First-principles data

Within r2SCAN meta-GGA, Ni9Fe3Li2BP6 (space group No. 174) is found to have a net moment of 7.84 μB/formula unit.
Co5O8 (space group No. 12) was studied in r2SCAN meta-GGA (remark: the magnetic order is undecided), where its total spin moment equals 0.00 μB/formula unit.
Within r2SCAN meta-GGA, CaAs2Se4 (space group No. 7) is found to have a total magnetic moment of 0.00 μB per formula unit.
Fe2RbO6 (space group No. 227) was studied in RPBE (remark: another spin order may be lower), where its net magnetic moment equals 6.92 μB/formula unit.
Co3FeNb2 (space group No. 194) was studied in r2SCAN meta-GGA, where its magnetic moment equals 0.00 μB per formula unit.
Within r2SCAN+rVV10, Bi2GeTe4 (space group No. 166) is found to have a total spin moment of 0.00 μB per formula unit.
Within DFT (PBEsol), Pt2CuNi3 (space group No. 12) is found to have a total magnetic moment of 2.39 μB per formula unit.
Within r2SCAN meta-GGA, H2Si3O6 (space group No. 96) is found to have a magnetic moment per formula unit of 0.00 μB.
Within r2SCAN+rVV10, Au2NiF8 (space group No. 12) (remark: another spin order may be lower) is found to have a magnetic moment of 2.00 μB/formula unit.
Within r2SCAN meta-GGA, Cs2Au2Sn (space group P42/mmc) is found to have a total spin moment of 0.00 μB per formula unit.
Within r2SCAN meta-GGA, Ta3W2Si3C (space group P63/mcm) is found to have a magnetic moment of 0.00 μB/formula unit.
NpBa2CsO5 (space group No. 71) was studied in r2SCAN+U, where its net magnetic moment equals 0.00 μB/formula unit.
Dy2O3 (space group No. 164) was studied in r2SCAN meta-GGA (remark: 4f moments left out), where its total spin moment equals 0.00 μB per formula unit.
Within PBE+D3(BJ), Re2Se3Te (space group No. 156) is found to have a magnetic moment of 0.40 μB per formula unit.
Nb5Ba5O14 (space group No. 10) was studied in r2SCAN meta-GGA, where its magnetic moment equals 0.00 μB/formula unit.
UPa2Cs2Se6 (space group No. 12) was studied in r2SCAN+rVV10, where its net moment per formula unit equals 6.00 μB.
Within OFR2, V2Mn (space group No. 141) (remark: doubtful; another spin order may be lower) is found to have a total spin moment per formula unit of 1.56 μB.
TaBeBO5 (space group No. 129) was studied in r2SCAN meta-GGA, where its magnetic moment equals 0.00 μB per formula unit.
Within r2SCAN meta-GGA, SnNiSr (space group No. 14) is found to have a total magnetic moment per formula unit of 0.00 μB.
Within r2SCAN meta-GGA, PbCdYb (space group No. 186) is found to have a total magnetic moment per formula unit of 0.00 μB.
Within DFT (PBEsol), CdCl2-type NiCl2 (space group No. 166) (remark: other calculations of this phase find no net moment) is found to have a magnetic moment of 2.00 μB/formula unit.
Fe3CoPd3Ni5 (space group Pmm2) was studied in optB86b-vdW (remark: another spin order may be lower), where its total spin moment per formula unit equals 14.46 μB.
Within DFT-LDA, VTiLa2O6 (space group No. 225) (remark: another spin order may be lower) is found to have a total spin moment of 1.04 μB/formula unit.
Within PBE0, LuZn3Hf3F21 (space group P4212) is found to have a net moment of 0.00 μB/formula unit.